r2SCAN run on CsGaCr2O8 [#164] finished: E above hull = 8 meV atom⁻¹, E_coh = 4.74 eV atom⁻¹, ρ_calc = 3.52 g cm⁻³